Simulation summary

r2SCAN meta-GGA run on Mg3Au2In3 [P-62m] finished: interband contribution to ε_2 at 0.5 eV = 144, interband contribution to ε_2 at 0.75 eV = 73, interband contribution to ε_2 at 1 eV = 56, interband contribution to ε_2 at 1.25 eV = 54, interband contribution to ε_2 at 1.5 eV = 42, interband contribution to ε_2 at 2 eV = 16
r2SCAN+rVV10 with HSE06 band edges run on Fm-3m Au(110) on Pnma NdScO3(100), fit 2 (remark: this method failed a lab check: a barrier's change between two metals on one substrate; 4f levels left out) finished: barrier height Φ_Bn = 3.29 eV, barrier height Φ_Bp = 2.83 eV
r2SCAN meta-GGA run on monoclinic Ag₂OF₂ [C2/m], neutral V_O defect, O-rich growth conditions finished: unrelaxed E_form = 1.97 eV, net magnetic moment change Δμ = 0.0 μ_B
r2SCAN+U run on FeTiO3 [P-1], (001) surface, on: cation finished: adsorption energy of H₂O at a cation site = -0.77 eV, adsorption energy of NH₃ at a cation site = -0.96 eV, ΔΔE_ads(H₂O − NH₃) at a metal/metalloid ion site = 0.19 eV
r2SCAN meta-GGA run on monoclinic Ba₂Nb₆O₁₅(TeO₃)₂ [C2/m] finished: electron DOS effective mass = 2.9 m₀, effective density of states in the conduction band at 300 K = 1.2e+20 per cm³, gap to the next-higher conduction band = 0.00 eV, m_h* = 4.1 m₀, hole density-of-states effective mass = 4.9 m₀, valence band effective density of states N_v at 300 K = 2.7e+20 per cm³
r2SCAN+rVV10 run on Cs2Mg3GeAs4 [C222] finished: modulus of the germanium nuclear quadrupole coupling e²Qq/h = 2.88 MHz, position of the highest-frequency peak in the germanium NQR spectrum = 0.480 MHz, zz component of the As electric-field-gradient tensor in its principal axis system = 21.9 ×10²¹ V/m², EFG asymmetry (As) = 0.25, modulus of the arsenic nuclear quadrupole coupling e²Qq/h = 164 MHz, position of the highest-frequency peak in the arsenic NQR spectrum = 83.0 MHz
HSE06 with spin–orbit coupling run on In2Te2Se [I41md], holes finished: maximum power factor per unit relaxation time (PF/τ) at 300 K = 12 ×10¹⁰ W/(m K² s), maximum power factor per unit relaxation time (PF/τ) at 600 K = 34 ×10¹⁰ W/(m K² s), maximum power factor per unit relaxation time (PF/τ) at 900 K = 51 ×10¹⁰ W/(m K² s)
r2SCAN meta-GGA run on tetragonal FrLiHgS₂ [I-4m2], neutral V_Li defect, 25-atom simulation cell finished: mean outward displacement of first-shell atoms from the defect site = 0.195 angstrom, largest displacement of a host atom = 0.212 angstrom
r2SCAN+rVV10 run on trigonal BaMgCdAs₂ [P3m1] finished: hole effective mass in the ab plane = 0.35 m₀, m_h* (∥ c) = 0.73 m₀
r2SCAN meta-GGA run on BaMg2ZnGe [I4mm] finished: average Bader volume of Ba = 28.4 Å3, average Bader volume of Mg = 9.6 Å3, average Bader volume of Zn = 36.7 Å3, average Bader volume of Ge = 41.6 Å3
r2SCAN+U+rVV10 run on tetragonal Sr₂MnO₃Br [P4/nmm] finished: net magnetic moment μ = 0.57 μB/atom
r2SCAN meta-GGA run on Sc4RuCu [P4/mmm], 99Ru Mössbauer spectrum finished: isomer shift (IS) at the Ru site relative to Ru metal = 0.04 mm/s, nuclear quadrupole coupling constant of ruthenium = 0.58 mm/s, zz component of the Ru electric-field-gradient tensor in its principal axis system = 7.51 ×10²¹ V/m², EFG asymmetry (Ru) = 0.00
r2SCAN meta-GGA run on orthorhombic Sb₃AsS₆ [Cmc2₁] finished: refractive index for polarisation parallel to the a-axis = 2.896, refractive index for polarisation parallel to the b-axis = 2.902, refractive index for light polarized along the c axis = 2.847
r2SCAN meta-GGA run on Zr4Al [I4/m] finished: interband contribution to ε_2 at 0.5 eV = 77, interband contribution to ε_2 at 0.75 eV = 58, interband contribution to ε_2 at 1 eV = 48, interband contribution to ε_2 at 1.25 eV = 41, interband contribution to ε_2 at 1.5 eV = 30, interband contribution to ε_2 at 2 eV = 25
r2SCAN with HSE06 band edges run on enargite-type Cu₃SbS₄, Hᵢ defect, growth conditions giving the lowest defect formation energy (remark: further charges may be stable) finished: ΔE_f(q = -1) with the Fermi energy at the VBM = 1.58 eV
r2SCAN+rVV10 run on monoclinic BaCuS₃ [P2₁] finished: bare plasma frequency ω_pl = 1.56 eV, rms band velocity at the Fermi level = 2.04 ×10⁵ m/s, ρ_0 × λ = 43.6 ×10⁻¹⁶ Ω m², ħω_p,min = 1.07 eV, ħω_p (max) = 1.95 eV, ρλ product along the best axis = 30.0 ×10⁻¹⁶ Ω m²
r2SCAN+D4 run on orthorhombic MgZn₂S₂Te [Imm2], (100) slab, 4.0 Å thin film finished: calculated minimum direct band gap = 2.522 eV
r2SCAN meta-GGA run on CuAg8 [I4/mmm] finished: atomic volume = 16.6 A^3/atom
r2SCAN meta-GGA run on Ba3Fe2PtO9 [C2/m], (001) surface, ending in Fe2PtO6 over Ba3O3 finished: E_vac − E_F = 6.15 eV
r2SCAN+rVV10 run on La2HBr3 [C2/m] finished: zz component of the H electric-field-gradient tensor in its principal axis system = 0.097 ×10²¹ V/m², EFG asymmetry (H) = 0.10, modulus of the hydrogen nuclear quadrupole coupling e²Qq/h = 0.0067 MHz, position of the highest-frequency peak in the hydrogen NQR spectrum = 0.0052 MHz
r2SCAN+rVV10 run on C2/m Ni₃Sn₄(001) on top of Fd-3m PrPt₂(100) finished: ideal work of separation = 2.70 J/m², minimum interfacial distance = 2.61 angstrom, contact potential difference = 0.24 eV
r2SCAN meta-GGA run on orthorhombic Na₂LiAlP₂ [Cmce] finished: distance to the convex hull = 0.0 meV/atom, energy of cohesion = 3.13 eV/atom, mass per unit volume = 2.09 g cm⁻³
HSE06 hybrid DFT run on trigonal BaMgAsH [P3m1] finished: calculated energy gap = 2.46 eV
DFT (PBEsol) run on Ga3AlNP3 [R3m] finished: atomic volume = 18.0 A^3/atom
r2SCAN with spin–orbit coupling run on orthorhombic Hg₂CdTe₂Se [Cmc2₁], free carriers (electrons) (remark: The undoped crystal's own electrons and holes change the coefficient by 10 μV/K or more up to 10¹⁸ per cm³ at 300 K, up to 10¹⁸ at 600 K and up to 10¹⁹ at 900 K, and the second set's often at heavier doping and lower temperature too. Those values hang on the gap, and on giving electrons and holes the same relaxation time. r2SCAN can close a real gap. HSE06 gives these bands a gap of 0.25 eV) finished: absolute Seebeck coefficient S(T = 600 K) at doping level N = 1e+18 cm⁻³ = -85 μV/K, absolute Seebeck coefficient S(T = 600 K) at doping level N = 1e+19 cm⁻³ = -76 μV/K
r2SCAN shifted to the HSE06 gap run on cubic K₄NaNp₃O₁₂ [Im-3m] finished: E_onset (direct absorption, α = 10/μm) = 4.53 eV, 589 nm absorption coefficient due to k-conserving transitions = 0.00 per μm, photovoltaic efficiency limit of a 0.5 μm film from direct optical transitions = 0.3 %
HSE06 hybrid DFT run on WV4 [P-1] finished: DOS within ~0.4 eV of E_F = 0.986 states/eV per atom
r2SCAN+U run on orthorhombic CoPd₂ZrO₆ [Pmc2₁] finished: atomic volume = 11.5 A^3/atom
r2SCAN meta-GGA run on hexagonal Y₂NiGe₃ [P6/mmm] finished: shear modulus = 65.2 GPa, Young's modulus (Y) = 160 GPa, negative ratio of transverse to axial strain = 0.23, mass per unit volume = 6.42 g cm⁻³, bulk modulus = 95.2 GPa, A^U = 0.21
DFT (PBEsol) run on Pt2Si [I4/mmm], Zn substituting for Pt, 3.12% Zn finished: DOS within ~0.4 eV of E_F = 0.299 states/eV per atom
r2SCAN+rVV10 run on monoclinic AgBi₆S₉ [C2/m], neutral V_S defect, Wyckoff position 4i (0.28, 0, 0.62), S-rich limit (remark: ends as Bi on S's site beside a vacancy of Bi) finished: ΔE_f = 0.37 eV
r2SCAN meta-GGA run on tetragonal TaRu₂Pt [P4/mmm], species: O2 finished: negative of the reaction energy for O₂ uptake = 7.68 eV per molecule, first-step gravimetric O₂ capacity = 2.3 %